[r2SCAN+rVV10] CdAl4Sb4S (space group R3m): hole mass (in the ab plane) = 0.39 m_e, hole mass (along c) = 7.7 m_e
[r2SCAN+rVV10] NbLi2I6 (space group R-3, No. 148): hole mass (in the ab plane) = 3.0 m_e, hole mass (along c) = 4.1 m_e
[r2SCAN+rVV10] BeSeO4·4H2O (space group Cmce, No. 64): hole mass (along c) = 2.0 m_e, hole mass (along a) = 20 m_e
[r2SCAN+rVV10] C16H30N2O4 (space group C2): hole mass (along c) = 9.6 m_e, hole mass (along b) = 31 m_e
[r²SCAN] GaMg2NaS4 (space group I-42m, No. 121): hole mass (in the ab plane) = 2.6 m_e, hole mass (along c) = 2.5 m_e
[r2SCAN+rVV10] UHgI6 (space group P-1, No. 2): hole mass (at 12° from [10−1]) = 7.6 m_e, hole mass (at 21° from [1−11]) = 14 m_e, hole mass (at 10° from [111]) = 29 m_e
[r2SCAN+rVV10] NpNaKSe3 (space group P2_1/m, No. 11): hole mass (along b) = 0.85 m_e, hole mass (at 10° from [101]) = 5.1 m_e, hole mass (at 25° from [10−1]) = 15 m_e
[r²SCAN] TaK3O4 (space group Fmm2, No. 42): hole mass (along b) = 5.8 m_e, hole mass (along a) = 7.8 m_e, hole mass (along c) = 16 m_e
[r2SCAN+U] LiMnO5As (space group P-1, No. 2): hole mass (at 4° from c) = 1.6 m_e, hole mass (at 13° from the normal to the ac plane) = 18 m_e, hole mass (at 10° from the normal to the bc plane) = 35 m_e
[r²SCAN] Cu3LiCs2F12 (space group R-3m, No. 166): hole mass (in the ab plane) = 17 m_e, hole mass (along c) = 16 m_e
[r2SCAN+rVV10] TlPb2NpCl8 (space group Pmmm): hole mass (along b) = 6.2 m_e
[r2SCAN+U+rVV10] Mn2PbRb3Br9 (space group P-3m1, No. 164): hole mass (in the ab plane) = 1.1 m_e, hole mass (along c) = 6.7 m_e
[r2SCAN+rVV10] Tl2SrCdCl6 (space group R-3): hole mass (in the ab plane) = 2.8 m_e, hole mass (along c) = 2.6 m_e
[r2SCAN+U] CaFeS2O8 (space group C2/m, No. 12): hole mass (along a) = 6.2 m_e, hole mass (along b) = 18 m_e
[r²SCAN] K2Tc3Se6 (space group C2/c): hole mass (along b) = 0.73 m_e, hole mass (along c) = 5.5 m_e
[r²SCAN] BaGa2P4O14 (space group P-1, No. 2): hole mass (at 13° from [1−11]) = 3.2 m_e, hole mass (at 17° from [10−1]) = 4.7 m_e, hole mass (at 15° from [110]) = 15 m_e